Calculated properties

W2Si2N5 (space group #156); DFT-PBE; volume of the unit cell (9 atoms) 100.1 Å³
C7H7CuINO (space group P212121); r²SCAN+rVV10; volume of the unit cell (72 atoms) 831.6 Å³; volume per atom 11.55 Å³
TlCaIn2Br5 (space group Cmc21); r²SCAN+rVV10; volume of the unit cell (36 atoms) 1275 Å³
ZrIr2Co (space group #12); HISS; volume of the unit cell (8 atoms) 114.5 Å³
Si4GeSn3 (space group #35); DFT-HSE06; volume of the unit cell (16 atoms) 407.1 Å³
stannic fluoride (space group #139); r²SCAN+rVV10; volume of the unit cell (10 atoms) 126.6 Å³
beta-Si3N4 (space group P63/m); DFT (LDA); volume of the unit cell (14 atoms) 144.5 Å³; volume per atom 10.32 Å³
K2ZrTe3 (space group #14); r²SCAN+rVV10; volume of the unit cell (Z = 4) 854.4 Å³
GeSbF5 (space group C2/c); DFT-r2SCAN; volume of the unit cell 505.0 Å³; number of atoms in the cell 28
MgZn3O4 (space group #8); r²SCAN+rVV10; volume of the unit cell 187.8 Å³; number of formula units Z 2
WMoO6 (space group #146); r²SCAN+U; volume of the unit cell (hexagonal axes) 321.8 Å³; number of formula units Z 3; volume per atom 13.41 Å³
Cs3CdMn2Cl9 (space group #164); r²SCAN+U+rVV10; volume of the unit cell 405.5 Å³; number of atoms in the cell 15